Simulation summary

When Te on Sb's site in LaSbS2Br2 [P21/c] (site 4e at 0.23 0.05 0.96, in the growth that favours it most) is calculated with r2SCAN+rVV10 with HSE06 band edges, the formation energy with Fermi level in mid gap is 1.05 eV. We ran LDA on a neutral missing palladium atom (VPd) in PdRu$_3$Sc$_4$ [P4/mmm] (32-atom cell) and found that its density of states within about 0.4 eV of the Fermi level is 0.645 states/eV per atom. We ran an optimally tuned hybrid on CaSiP2 [P41212] and found that its calculated band gap is 1.87 eV. We ran HSE06 on CeK$_2$S$_6$U$_2$ [C2/m] and found that its calculated least direct gap is 0.67 eV.